{"formula": "Ti₃In", "sg": "Pm3̄m", "xc": "GGA-PBEsol", "unit-cell volume [Å³]": 69.43, "number of formula units Z": 1}
{"formula": "InSnCu₂", "sg": "P6̄m2", "xc": "r²SCAN", "unit-cell volume [Å³]": 73.82, "number of atoms in the cell": 4, "volume per atom [Å³]": 18.45}